First-principles data

TlInPBi in Cc was studied in HSE, where its enthalpy of mixing ΔH_mix from the I-42d end members In2PBi and Tl2PBi equals 3.084 meV atom⁻¹.